Simulation summary

Formula, Symmetry, Theory, Result
Bi1 Cl1 Te1, "P6_3mc, No. 186", PBE+D3(BJ), volume of the unit cell (6 atoms) 194.3 Å³; volume per atom 32.39 Å³
I4 Pb1 Rb2, "C2/m, No. 12", r²SCAN, unit cell volume (Z = 2) 645.7 Å³
Ca2 Ge3 Mn1 Pt4, "P-4m2, No. 115", r²SCAN, unit cell volume (Z = 1) 187.1 Å³
As1 Au1 Ca1, "P6_3/mmc, No. 194", r²SCAN, conventional cell volume (6 atoms) 134.2 Å³
Ge1 Sb2 Te4, "R3m, No. 160", rev-vdW-DF2, conventional cell volume (hexagonal axes) 654.8 Å³; number of formula units Z 3
Co2 Ir1 W1, "Ama2, No. 40", r²SCAN, unit cell volume 203.2 Å³; number of atoms in the cell 16; volume per atom 12.70 Å³
SiN2, Pa-3, HSE06, conventional cell volume 86.30 Å³; number of formula units Z 4; volume per atom 7.192 Å³
S5 Sn4, "I4/m, No. 87", vdW-DF3-opt2, unit cell volume (18 atoms) 440.5 Å³
Ag3 Co3 Sb4, "I-43d, No. 220", r²SCAN+rVV10, unit-cell volume (Z = 4) 763.6 Å³
As3 Ba2 Ca2 P1 Sn2, "Cm, No. 8", HSE06, unit cell volume 599.6 Å³; number of formula units Z 2
Ba1 Se2 Ta1, "P-6m2, No. 187", PET-OMAD-S (machine-learned potential), volume of the conventional unit cell (Z = 1) 104.8 Å³
Ga2 In1 Sn1, "P4/mmm, No. 123", r²SCAN, unit cell volume (Z = 1) 90.43 Å³
Al3 Ir1 Nb1 Ta1, "P6_3mc, No. 186", BEEF-vdW, cell volume V (Z = 2) 187.1 Å³
I4 Si1 Sr4, "C2/m, No. 12", r²SCAN, unit cell volume 1518 Å³; number of atoms in the cell 36
Ge1 Si2 Sn1, "R3m, No. 160", PET-MAD-S 1.6 (machine-learned potential), volume of the conventional unit cell (hexagonal axes) 289.7 Å³; number of formula units Z 3
H1 N1 Ti1, "F-43m, No. 216", r²SCAN, unit cell volume (Z = 4) 101.4 Å³
Al7 Mg1 Sr2, "P-4m2, No. 115", r²SCAN, conventional cell volume (Z = 1) 227.8 Å³
Cr1 Mo2 N3, "Cmc2_1, No. 36", PET-OMat-S (machine-learned potential), unit-cell volume 229.0 Å³; number of formula units Z 4
Ca5Sb3, P63/mcm, r²SCAN, unit cell volume (16 atoms) 495.4 Å³
Cu1 Ir1 O6 Te1, "C2/c, No. 15", r²SCAN+U, cell volume V 407.2 Å³; number of atoms in the cell 36
Au2 Pd3 Sr1, "Cmmm, No. 65", AM05, unit-cell volume (12 atoms) 229.5 Å³
Al4N2SbP, Pm, PBE, cell volume 132.0 Å³; number of atoms in the cell 8; volume per atom 16.50 Å³
Hf7 Si1, "Fmmm, No. 69", r²SCAN, unit cell volume (Z = 24) 4024 Å³; volume per atom 20.96 Å³
B1 In2 P1 Sb2, "C2/m, No. 12", PBE, cell volume 588.1 Å³; number of atoms in the cell 24; volume per atom 24.50 Å³
Au2 Ru1 Zr1, "P4/mmm, No. 123", r²SCAN, volume of the conventional unit cell 67.56 Å³; number of formula units Z 1
C1 Cu1 F6 O1 P1, "P2_13, No. 198", r²SCAN+U+rVV10, volume of the unit cell (40 atoms) 613.2 Å³
Al6 Ti1 W1, "P4/mmm, No. 123", PW91, unit cell volume (8 atoms) 123.7 Å³; volume per atom 15.46 Å³
Ba1 O6 Pb1 Ti2, "Pmm2, No. 25", PBEsol, conventional cell volume (Z = 1) 124.9 Å³
Br1 In1 O4 P2, "P4/mmm, No. 123", HSE06, cell volume (8 atoms) 102.5 Å³
Mo1 O3, "R-3, No. 148", r²SCAN, cell volume (hexagonal axes) 1130 Å³; number of atoms in the cell 72; volume per atom 15.70 Å³
Cs2 I6 Pb1 V1, "P2_1/c, No. 14", PBE, volume of the unit cell 884.0 Å³; number of atoms in the cell 20
MnCoPtGa, F-43m, PBEsol, unit cell volume (Z = 4) 207.9 Å³; volume per atom 12.99 Å³